DFT results

Task: estimate the SevenNet-0+D3(BJ) (machine-learned potential) result for rhombohedral CdSiCl$_{6}$ (R$\bar{3}$).
Answer: lowest optical phonon at the zone centre (negative if imaginary) 38.15 cm⁻¹